Ir2Ag3PtNi2Al8 (Amm2) by SCAN+rVV10 (remark: doubtful: it includes the strain energy of another functional's geometry) → energy of mixing from IrPt2NiAl4 and IrAg2NiAl4 in the I4mm structure -9.536 meV/atom